Calculated properties

r2SCAN meta-GGA gives AlZr₂ScN (No. 123) a bulk modulus of 140 GPa.
r2SCAN meta-GGA predicts that Cu₁₂Y (No. 139) has a bulk modulus of 139 GPa.
r2SCAN meta-GGA predicts that PdO (No. 225) has a bulk modulus of 187 GPa.
r2SCAN meta-GGA predicts that Al₄Ga₃Nb₂ (No. 12) has a bulk modulus of 119 GPa.